DFT results

formula & space group & theory & density of states at the Fermi energy [per eV per atom] \\
\hline
MgRu$_2$Si$_2$ & P4/mbm, no. 127 & DFT (r2SCAN) & 0.33 \\